Calculated properties

amorphous Zn49Zr28Ga16Sn7 oxide
functional: r2SCAN+rVV10
remark: a learned potential made the glass
vibrational entropy at 300 K: 2.55 k_B per atom
zero-point energy: 63.7 meV per atom

orthorhombic F₆NORuSc (Aea2)
functional: r2SCAN+rVV10, harmonic
edge wavenumber ratio ν_high/ν_low for the first gap in the r2SCAN lattice vibration spectrum (1 in the absence of a gap): 1.05
zero-point energy EZP from r2SCAN phonons: 68.9 meV per atom
r2SCAN phonon entropy Sph(298 K): 223 J/(mol K)